formula & symmetry & theory & result \\
\hline
Ca3O7Ti2 & Cmc21 & HSE06 & volume of the unit cell 568.8 Å³; number of formula units Z 4 \\
BHf2 & R-3m & r²SCAN+rVV10+SOC & volume of the unit cell (hexagonal axes, Z = 6) 288.2 Å³; volume per atom 16.01 Å³ \\
GeLaPtY & Amm2 & optB86b-vdW & volume of the unit cell (Z = 2) 193.8 Å³ \\
CdO4Se & Cmcm & PBE & volume of the unit cell 366.1 Å³; number of formula units Z 4 \\
CuRuW2 & Cmmm & r²SCAN & volume of the unit cell (8 atoms) 113.9 Å³ \\
Al3Ni2 & Cmmm & r²SCAN & volume of the unit cell 134.8 Å³; number of formula units Z 2 \\
AgCuFr2O3S & Cm & PBEsol & volume of the unit cell (16 atoms) 435.5 Å³ \\
Si4V3Zr2 & Pnma & r²SCAN & volume of the unit cell (36 atoms) 536.0 Å³ \\
Ce2Fe2O3S2 & I4/mmm & MACE-MPA-0 (machine-learned potential) & volume of the unit cell 284.2 Å³; number of formula units Z 2 \\
AgGaTeS & Cc & r²SCAN+rVV10 & volume of the unit cell (16 atoms) 405.4 Å³ \\
GeO6Si2 & C222 & PET-OMat-S (machine-learned potential) & volume of the unit cell 268.0 Å³; number of formula units Z 2 \\
As3Ga5P2 & R3m & rev-vdW-DF2 & volume of the unit cell (hexagonal axes) 676.0 Å³; number of atoms in the cell 30 \\
InGa3P3As & Amm2 & PBEsol+D3 & volume of the unit cell 351.4 Å³; number of atoms in the cell 16 \\
ReW4 & I4/m & r²SCAN & volume of the unit cell 156.8 Å³; number of formula units Z 2; volume per atom 15.68 Å³ \\
Na3PaSc2Te6 & C2/m & r²SCAN+rVV10 & volume of the unit cell (Z = 2) 710.2 Å³ \\
zinc-blende ZnS & F-43m & r²SCAN & volume of the unit cell (8 atoms) 155.5 Å³ \\
Br8PmTa & P2/c & r²SCAN+rVV10 & volume of the unit cell 674.2 Å³; number of formula units Z 2; volume per atom 33.71 Å³ \\
AuLu2Ni8Zn & P-4m2 & r²SCAN & volume of the unit cell (Z = 1) 158.6 Å³ \\
CuMgSe4Zn2 & I-42m & r²SCAN & volume of the unit cell 367.9 Å³; number of atoms in the cell 16; volume per atom 23.00 Å³ \\
BiNbTa2 & P4/mmm & r²SCAN+rVV10 & volume of the unit cell (12 atoms) 258.4 Å³ \\
AgAu2NaSe2 & C2/m & optB88-vdW & volume of the unit cell 316.2 Å³; number of formula units Z 2 \\
HfPd2Pt & P4/mmm & HSE06 & volume of the unit cell 63.41 Å³; number of atoms in the cell 4 \\
AlIn2PSb2 & I-4m2 & PET-OMAD-S (machine-learned potential) & volume of the unit cell (Z = 2) 353.6 Å³; volume per atom 29.47 Å³ \\
cubic Al3Zr & - & PBEsol & volume of the unit cell 67.46 Å³; number of atoms in the cell 4 \\